DFT results

Q: What does HSE03 give for monoclinic PbCdCu2S2Se2 in C2, monoclinic?
A: The unit cell volume (Z = 2) is 381.9 Å³ and the volume per atom is 23.87 Å³.

Q: What does HSE06 give for Zn2TeSe in Cm?
A: The unit-cell volume is 494.2 Å³ and the number of formula units Z is 4.